Simulation summary

Compound & Symmetry & Theory & Result \\
\hline
Be$_{2}$Sn$_{2}$AsP$_{3}$ & C2 & AMSET without the carriers' screening of phonons (r²SCAN's bands fitted to HSE06's, with spin-orbit coupling) & AMSET-calculated hole mobility μ$_{h}$ at 300 K 429 cm²/(V s); AMSET power factor S²σ at optimal hole doping at 300 K 14.4 μW/(cm K²); thermoelectric power from AMSET for 10¹⁹ holes/cm³ at 300 K 203 μV K⁻¹; maximum p-type thermoelectric figure of merit at 300 K (assumed κ$_{L}$) 0.24; μ$_{h}$ (AMSET, 300 K, second-best axis) 370 cm²/(V s); polar optical phonon scattering rate of holes in the pure crystal at 300 K 11.8 per ps \\
Ta$_{2}$O$_{5}$(100) (C2/c)/BaSb$_{2}$O$_{6}$(11-20) (P-31m) junction, coincidence cell 2 & - & r²SCAN+rVV10 & W$_{sep}$ 1.41 J/m²; shortest nearest-neighbor distance across the interface 1.99 Å; interface dipole (ID) 1.19 eV \\